Computed values

Cu2 O6 Sr3 (I4/mmm)
functional: DFT-r2SCAN
avg. Bader vol. (Sr): 15.9 Å³
avg. Bader vol. (Cu): 9.2 Å³
avg. Bader vol. (O): 13.4 Å³

Ag1 Ce1 Fr1 S3 (Cmcm)
functional: r2SCAN+rVV10
avg. Bader vol. (Fr): 40.5 Å³
avg. Bader vol. (Ag): 19.6 Å³
avg. Bader vol. (Ce): 18.5 Å³
avg. Bader vol. (S): 30.1 Å³

Ta5 W1 (Cmmm)
functional: DFT-r2SCAN
single-crystal elastic constant C11: 316 GPa
single-crystal elastic constant C12: 162 GPa
single-crystal elastic constant C13: 179 GPa
single-crystal elastic constant C22: 303 GPa
single-crystal elastic constant C23: 179 GPa
single-crystal elastic constant C33: 299 GPa

Cu1 Mg3 Y2 (P6$_3$/mmc)
functional: DFT-r2SCAN
per-atom electron population of the occupied Y(4d) states: 2.4
E$_F$-referenced center of mass of the occupied Y 4d partial DOS: -1.34 eV
per-atom electron population of the occupied Cu(3d) states: 9.8
E$_F$-referenced center of mass of the occupied Cu 3d partial DOS: -2.80 eV

wolframite-type NiMoO$_4$(001) surface (P2/c), t$_{film}$ = 7.3 Å
functional: DFT-PBEsol
remark: not the ground state
largest local spin magnetic moment μ$_{spin}$: 1.470 μB

bulk 2H-MoS$_2$, H$_{i}$ migration, q=+1
functional: CCSD(T) embedded in RPA+
remark: The program warned of gap_may_close; this method missed its lab check
diffusion barrier in the (0 0 1) plane: 0.30 eV

Al2 Ga3 P3 S3 (Pmm2)
functional: DFT-r2SCAN
single-crystal elastic constant C11: 145 GPa
single-crystal elastic constant C12: 13.4 GPa
single-crystal elastic constant C13: 39.8 GPa
single-crystal elastic constant C22: 123 GPa
single-crystal elastic constant C23: 36.1 GPa
single-crystal elastic constant C33: 91.5 GPa

Sr5FeTi4O15 (C2/m)
functional: r2SCAN+U
theoretical band-gap energy: 0.73 eV